{"compound": "scheelite calcium wolframate", "method": "DFT-r2SCAN", "depth of the self-trapped electron's level [eV]": 1.87, "electron self-trapping energy [eV]": 0.82, "self-trapping energy of an electron on a metal or metalloid [eV]": 0.82}
{"compound": "α-zinc pyrovanadate", "method": "DFT-r2SCAN", "depth of the self-trapped electron's level [eV]": 0.88, "electron self-trapping energy [eV]": 0.33, "depth of the level of an electron self-trapped on V [eV]": 0.88}